* monoclinic KCuPO₄·H₂O (P2₁/c, monoclinic): HSE06 maximum absolute site-projected moment within Cu spheres 0.75 Bohr magnetons